Simulation summary

MgCd2ZnSe4 (I-4) | r²SCAN+rVV10 | calculated minimum direct band gap: 1.72 eV